Simulation summary

| Compound | Space group | System | Method | Remark | Maximum zone-center phonon frequency (no LO-TO splitting) [cm-1] |
|---|---|---|---|---|---|
| BiPSe$_3$ | R3m | at 3 GPa | rVV10 | without LO-TO splitting | 274 |